r²SCAN predicts that sulvanite NbCu3S4(110) surface [P-43m, #215] (top layer a half-occupied layer of Cu2S2, then CuNbS2) has a bulk CBM minus lowest unoccupied surface-state energy of 0.20 eV and a directionally averaged tensile surface stress of 0.1 N/m. r²SCAN predicts that WCa2O5(001) surface [C2, #5] (top layer O, then Ca) has a bulk CBM minus lowest unoccupied surface-state energy of 0.19 eV and a directionally averaged tensile surface stress of 0.4 N/m. r²SCAN predicts that CaSiO3-walstromite(001) surface (top layer 2 O, then O) has a bulk CBM minus lowest unoccupied surface-state energy of 0.18 eV and a directionally averaged tensile surface stress of 0.0 N/m. r²SCAN predicts that the (110) surface of PtSnO4 [I41md] (ending in 2 O over PtSn) has a bulk CBM minus lowest unoccupied surface-state energy of 0.54 eV and a directionally averaged tensile surface stress of 2.1 N/m. r2SCAN+rVV10 gives TaAu3Te4(100) surface [P-43m, #215] (top layer a half-occupied layer of Au, then 2 Te) a bulk CBM minus lowest unoccupied surface-state energy of 0.34 eV and a directionally averaged tensile surface stress of 0.2 N/m. r²SCAN predicts that CoBaOS(100) surface [Cmcm, #63] (top layer CoBaOS, then CoBaOS) has a bulk CBM minus lowest unoccupied surface-state energy of 0.50 eV and a directionally averaged tensile surface stress of -0.6 N/m. r²SCAN gives Cu2SrO3(101) surface [Cmmm, #65] (top layer Cu2SrO3, then Cu2SrO3) a bulk CBM minus lowest unoccupied surface-state energy of 0.48 eV and a directionally averaged tensile surface stress of 1.0 N/m.